Task: estimate the r2SCAN meta-GGA result for LiBe5H11 in C2221, #20 (species: H2, start: crystal).
Answer: first-step weight loss due to H2 release 14.38 %